When RuSiO4 [Cmmm] is calculated with r²SCAN, the calculated band gap is 0.00 eV.
We ran r²SCAN on the (101) surface of Y2NF3 [P-4m2] (remark: may be polar) and found that its surface energy is 0.97 J/m2.
We ran r2SCAN+rVV10 with HSE06 band edges on an aluminum vacancy (VAl) in AlK3As2 [P-1] (2i site at (0.43, 0.28, 0.08)) (remark: further charges may be stable) and found that its unpaired electrons (charge +1) is 0.00, its unpaired electrons (charge -1) is 0.00 and its unpaired electrons (charge -2) is 1.
When Au3Ag2Ba3 [Cmcm] is calculated with r²SCAN, the plasma frequency is 2.50 eV, the rms Fermi velocity is 4.23 ×10⁵ m/s, the resistivity times mean free path is 36.0 ×10⁻¹⁶ Ω m², the lowest plasma frequency is 2.25 eV, the highest plasma frequency is 2.78 eV and the resistivity times mean free path along best axis is 29.5 ×10⁻¹⁶ Ω m².
When YbLa2Si2 [P4/mbm] is calculated with HSE06, the calculated band gap is 0.00 eV.
When Ag2CdSnSe2S2 [Fmm2] is calculated with r2SCAN+rVV10 and r2SCAN, the elastic constant (C11) is 77.7 GPa, the elastic constant (C12) is 38.4 GPa, the elastic constant (C13) is 49.0 GPa, the elastic constant (C22) is 84.8 GPa, the elastic constant (C23) is 53.8 GPa and the elastic constant (C33) is 69.0 GPa.
We ran r²SCAN on Sc4Rh2Ir [R-3m] and found that its unscreened plasma energy of free electrons is 3.63 eV, its least unscreened plasma energy over polarisations is 3.53 eV, its lowest plasmon is 11.21 eV, its plasmonic quality −ε1/ε2 at 633 nm is 0.34, its sunlight absorbed by an opaque piece is 44 % and its daylight through a 10 nm film is 34 %.
We ran r2SCAN with HSE06 band edges on F on O's site in Ga2GeO5 [Cmcm] (site 8f at 0 0.31 0.59, in the growth that favours it most) and found that its formation energy with Fermi level at valence band top (charge +1) is -2.88 eV and its formation energy with Fermi level at valence band top (charge 0) is 1.65 eV.
We ran r²SCAN on VSi3 on amorphous ZrO2 (remark: a learned potential made the glass; this method failed a lab check: effective work function on HfO₂) and found that its effective work function is 3.951 eV.
When Ba3SiS4O [R3m] (at 0.5 GPa) is calculated with r2SCAN+SOC, the calculated band gap is 3.28 eV.
When nitrogen on the oxygen site next to titanium on the zirconium site (NO–TiZr) in monoclinic zirconium(IV) oxide is calculated with HSE06 (remark: N_O–Ti_Zr(+7) may not be converged; the host may rearrange around Ti_Zr(+2)), the binding energy (positive if they attract) (Fermi level at the host's own trapped hole's level) is 0.98 eV.
When Y5SiTe5 [C2/m] is calculated with r2SCAN+rVV10, the interband ε2 (3 eV) is 8.5 and the interband ε2 (5 eV) is 8.3.
When ZnSc2ZrN4 [I-4] is calculated with r²SCAN, the hole mass (harmonic mean over directions) is 1.983 m_e.
When Y11Nb3O24 [P1] is calculated with r²SCAN, the strongest infrared line is 365 cm-1, the strongest infrared line's intensity is 2998 km/mol, the total infrared intensity is 41376 km/mol and the highest polar longitudinal frequency is 789 cm-1.
When ZnAgCa [C2/m] is calculated with r²SCAN, the absorption of a small sphere in water (400 to 700 nm) is 25 μm²/μm³ and the absorption of a small sphere in water (700 to 1350 nm) is 4.9 μm²/μm³.
When Mo2Gd2O7 [I41/a] is calculated with r2SCAN+U, the volume is 12.7 Å³/atom.